DFT results

Crystal; Symmetry; System; lab value; Method; Electron work function [eV]
Ni2GeSi; P21/m; (010) surface, 3.4 Å film; -; PBEsol; 4.63
tetragonal Sr2HfRuO6(100); I4/m; 11.4 Å film; -; PBE; 4.22
tetragonal LaThPa8(001); P4/nmm; -; -; r2SCAN; 2.65
cubic BaAc3(111); Pm-3m; -; -; PBE; 2.79
ordered W0.5Mo0.5STe; -; substitutional vanadium impurity at the molybdenum site in a sheet, under +2.4% of biaxial strain in its plane, 16.7% V; -; LDA; 5.29
orthorhombic BaSn(010); Cmcm; -; -; r2SCAN; 1.74
monoclinic NiFe2As2Te4(010); P21/c; no spin; -; r2SCAN+rVV10; 4.92
orthorhombic CoNiGeSi(110); Pmm2; 8.9 Å film; -; PBE; 4.74
rhombohedral Ba3PdO(10-14); R-3c; -; -; r2SCAN+rVV10; 2.45
tetragonal LaAl3Ge(001); P4/mmm; -; -; PBE; 2.61
tetragonal TmPt2Si2(102); I4/mmm; -; -; r2SCAN; 4.15
hexagonal close-packed Pd(0001); -; 9.1 Å film; Pd (fcc, Fm-3m): work function 5.12 eV; r2SCAN; 5.27
trigonal TiTaC(11-20); P3m1; 9.2 Å film; -; optB88-vdW; 3.60
rhombohedral MgMo6S8(11-20); R-3; -; -; r2SCAN; 5.33
β-Sn(100); -; 17.5 Å film; work function 4.4 eV ((100) face); optB86b-vdW; 4.18
LaAu; Cmcm; (112) surface; -; r2SCAN; 2.86
orthorhombic YbRhGe(201); Pnma; -; -; r2SCAN; 3.44
monoclinic NbW2Si6(100); C2/m; 11.9 Å film; -; PBE; 4.83
trigonal HfInB(0001); P-3m1; -; -; r2SCAN; 4.08
rhombohedral Rb2AcSe2(0001); R-3m; -; -; r2SCAN+rVV10; 2.78
Ga2SeTe2; -; sheet; -; PBEsol; 5.08
rhombohedral AgCoO2(11-20); R-3m; 7.1 Å film; -; PBEsol; 4.53
hexagonal SrHfS2(0001); P63/mmc; -; -; r2SCAN; 3.05
maslovite (PtBiTe); -; (001)-oriented surface, 10.1 Å film; -; optB88-vdW; 4.32